Crystal; Symmetry; Functional; Remark; Result
Ga2S3; C2/c; DFT-r2SCAN; -; "unit-cell volume 387.6 Å³; number of atoms in the cell 20"
SrH2CdO2Cl2; No. 156; rev-vdW-DF2; -; unit-cell volume (8 atoms) 132.7 Å³
SnPb4Se5; No. 166; r²SCAN+rVV10; -; unit-cell volume (hexagonal axes, 30 atoms) 855.9 Å³
ZnMg3O4; No. 25; rigid-ion Morse (force field); -; "unit-cell volume 89.27 Å³; number of atoms in the cell 8; volume per atom 11.16 Å³"
RhAuSe2; No. 194; DFT-HSE06; -; "unit-cell volume (Z = 2) 175.1 Å³; volume per atom 21.89 Å³"
V3Se2S2; No. 12; DFT-r2SCAN; -; "unit-cell volume 254.8 Å³; number of atoms in the cell 14"
SnIrTiNa; No. 216; DFT-r2SCAN; -; "unit-cell volume (Z = 4) 268.0 Å³; volume per atom 16.75 Å³"
Sn2AlCo2; No. 164; MS0; -; unit-cell volume (Z = 1) 77.85 Å³
CuAl; No. 166; DFT-PBE; -; unit-cell volume (hexagonal axes, Z = 3) 82.86 Å³
Sr7CuZr8B16O48; No. 1; r²SCAN0; -; unit-cell volume (Z = 1) 946.4 Å³
PtMn2Cr; No. 225; MS-B86bl; doubtful; "unit-cell volume 231.1 Å³; number of atoms in the cell 16"
AlIn2N3; No. 36; PET-OMat-S (machine-learned potential); -; "unit-cell volume 336.8 Å³; number of formula units Z 4"
CaCu2SiSe4; I-42m; DFT-PBEsol; -; "unit-cell volume 360.9 Å³; number of formula units Z 2"
SrPdIn; Pnma; SevenNet-l3i5 (machine-learned potential); -; unit-cell volume (Z = 4) 308.3 Å³
Pd7Ca3Si4; No. 12; DFT-r2SCAN; -; unit-cell volume (28 atoms) 479.4 Å³
ZnW2V2Ti2; No. 139; DFT-r2SCAN; -; "unit-cell volume 210.4 Å³; number of formula units Z 2"